Simulation summary

| crystal | symmetry | functional | result |
|---|---|---|---|
| Zr2ZnIn | P4/mmm | r2SCAN | nearest-neighbour bond length d(Zr–Zn) 2.90 angstrom; first-neighbor distance r(In–In) 3.10 angstrom |
| MgGaSi | Pnma | r2SCAN | nearest-neighbour bond length d(Ga–Si) 2.51 angstrom; nearest-neighbour bond length d(Mg–Si) 2.79 angstrom |
| AgGa$_5$Se$_8$ | P$\bar{4}$2m, #111 | r2SCAN+rVV10 | nearest-neighbour bond length d(Ga–Se) 2.38 angstrom; nearest-neighbour bond length d(Ag–Se) 2.61 angstrom |
| CaLaMnFeO6 | Pc | r2SCAN+U | nearest-neighbour bond length d(Mn–O) 1.91 angstrom; nearest-neighbour bond length d(Fe–O) 1.99 angstrom; nearest-neighbour bond length d(Ca–O) 2.38 angstrom; nearest-neighbour bond length d(La–O) 2.41 angstrom |
| Ni$_2$Pd$_2$Pt | Immm, #71 | r2SCAN | nearest-neighbour bond length d(Ni–Pt) 2.62 angstrom; nearest-neighbour bond length d(Ni–Pd) 2.63 angstrom |
| NiIrGa | C2/m, #12 | r2SCAN | nearest-neighbour bond length d(Ir–Ga) 2.54 angstrom; nearest-neighbour bond length d(Ni–Ga) 2.57 angstrom; first-neighbor distance r(Ni–Ni) 2.58 angstrom |
| Ti$_6$NiBi$_2$ | P$\bar{6}$2m, #189 | r2SCAN | nearest-neighbour bond length d(Ti–Ni) 2.45 angstrom; nearest-neighbour bond length d(Ti–Bi) 2.91 angstrom |
| Mg$_2$Rh$_5$InB$_2$ | P4/mbm, #127 | r2SCAN | nearest-neighbour bond length d(Rh–B) 2.13 angstrom; nearest-neighbour bond length d(Rh–In) 2.69 angstrom; nearest-neighbour bond length d(Mg–B) 2.70 angstrom |
| PbHfI6 | C2/m | r2SCAN+rVV10 | nearest-neighbour bond length d(Hf–I) 2.82 angstrom; nearest-neighbour bond length d(Pb–I) 3.18 angstrom |
| Ta2CoP | Amm2 | r2SCAN | nearest-neighbour bond length d(Co–P) 2.19 angstrom; nearest-neighbour bond length d(Ta–Co) 2.57 angstrom; nearest-neighbour bond length d(Ta–P) 2.58 angstrom |
| Y4CBrCl4 | C2/m | r2SCAN+rVV10 | nearest-neighbour bond length d(Y–C) 2.39 angstrom; nearest-neighbour bond length d(Y–Cl) 2.71 angstrom; nearest-neighbour bond length d(Y–Br) 2.99 angstrom |
| La3Mg4Pd4 | Immm | r2SCAN | nearest-neighbour bond length d(Mg–Pd) 2.70 angstrom; nearest-neighbour bond length d(La–Pd) 3.08 angstrom |
| Na$_2$TlBr$_5$ | Cmcm, #63 | r2SCAN+rVV10 | nearest-neighbour bond length d(Tl–Br) 2.66 angstrom; nearest-neighbour bond length d(Na–Br) 2.87 angstrom |
| ScPd$_9$Ag$_2$ | P4/mmm, #123 | r2SCAN | nearest-neighbour bond length d(Pd–Ag) 2.79 angstrom; first-neighbor distance r(Pd–Pd) 2.79 angstrom; nearest-neighbour bond length d(Sc–Pd) 2.79 angstrom |
| MnSnO$_3$ (manganese metastannate) | R$\bar{3}$c, #167 | r2SCAN+U | nearest-neighbour bond length d(Mn–O) 2.04 angstrom; nearest-neighbour bond length d(Sn–O) 2.06 angstrom |
| IrPt$_7$ | Fm$\bar{3}$m, #225 | r2SCAN | nearest-neighbour bond length d(Ir–Pt) 2.78 angstrom; first-neighbor distance r(Pt–Pt) 2.78 angstrom |
| RhPtBi6 | C2/m | r2SCAN+rVV10 | nearest-neighbour bond length d(Rh–Bi) 2.71 angstrom; nearest-neighbour bond length d(Pt–Bi) 2.76 angstrom |
| Pd$_6$CuSn | P4/mmm, #123 | r2SCAN | nearest-neighbour bond length d(Pd–Cu) 2.71 angstrom; first-neighbor distance r(Pd–Pd) 2.71 angstrom; nearest-neighbour bond length d(Pd–Sn) 2.79 angstrom |
| VW$_2$B$_4$ | Immm, #71 | r2SCAN | first-neighbor distance r(B–B) 1.72 angstrom; nearest-neighbour bond length d(W–B) 2.29 angstrom; nearest-neighbour bond length d(V–B) 2.34 angstrom |
| W$_2$Mo$_5$ | R$\bar{3}$m, #166 | r2SCAN | first-neighbor distance r(Mo–Mo) 2.73 angstrom; nearest-neighbour bond length d(W–Mo) 2.73 angstrom; first-neighbor distance r(W–W) 2.73 angstrom |
| RbNpO$_4$ | P2$_1$/c, #14 | r2SCAN | nearest-neighbour bond length d(Np–O) 1.83 angstrom; nearest-neighbour bond length d(Rb–O) 2.81 angstrom |
| Sc$_2$NiPt$_2$Zn | Ibam, #72 | r2SCAN | nearest-neighbour bond length d(Ni–Pt) 2.58 angstrom; nearest-neighbour bond length d(Pt–Zn) 2.61 angstrom; nearest-neighbour bond length d(Sc–Pt) 2.74 angstrom |
| KAgPuSeS$_2$ | P2$_1$/m, #11 | r2SCAN+rVV10 | nearest-neighbour bond length d(Ag–S) 2.52 angstrom; nearest-neighbour bond length d(Ag–Se) 2.67 angstrom; nearest-neighbour bond length d(Pu–S) 2.71 angstrom; nearest-neighbour bond length d(K–S) 3.23 angstrom |
| Fr$_3$K(TeO$_3$)$_2$ | P$\bar{3}$m1, #164 | r2SCAN+rVV10 | nearest-neighbour bond length d(Te–O) 1.86 angstrom; nearest-neighbour bond length d(K–O) 2.74 angstrom; nearest-neighbour bond length d(Fr–O) 3.15 angstrom |
| PdAuSb | I4mm, #107 | r2SCAN | nearest-neighbour bond length d(Au–Sb) 2.74 angstrom; nearest-neighbour bond length d(Pd–Au) 2.84 angstrom |
| GeSi$_7$O$_{16}$ | P3$_1$21, #152 | r2SCAN | nearest-neighbour bond length d(Si–O) 1.61 angstrom; nearest-neighbour bond length d(Ge–O) 1.73 angstrom |
| CsPrW$_2$O$_8$ | C2/c, #15 | r2SCAN | nearest-neighbour bond length d(W–O) 1.77 angstrom; nearest-neighbour bond length d(Pr–O) 2.42 angstrom; nearest-neighbour bond length d(Cs–O) 3.00 angstrom |
| Zn$_3$CrN$_4$ | Pmn2$_1$, #31 | r2SCAN | nearest-neighbour bond length d(Cr–N) 1.72 angstrom; nearest-neighbour bond length d(Zn–N) 2.01 angstrom |
| AgZn2In2 | C2/c | r2SCAN | first-neighbor distance r(Zn–Zn) 2.56 angstrom; nearest-neighbour bond length d(Ag–Zn) 2.73 angstrom; nearest-neighbour bond length d(Zn–In) 2.80 angstrom |
| Mn$_3$As$_2$ | Cmc2$_1$, #36 | r2SCAN | nearest-neighbour bond length d(Mn–As) 2.44 angstrom |
| La$_4$Ir$_2$Pt | I$\bar{4}$2d, #122 | r2SCAN | nearest-neighbour bond length d(La–Ir) 2.83 angstrom; nearest-neighbour bond length d(La–Pt) 2.94 angstrom |
| tetragonal B<sub>2</sub>CuNi<sub>2</sub> | P4/mbm | r2SCAN | first-neighbor distance r(B–B) 1.87 angstrom; nearest-neighbour bond length d(Ni–B) 2.10 angstrom; nearest-neighbour bond length d(Cu–B) 2.22 angstrom |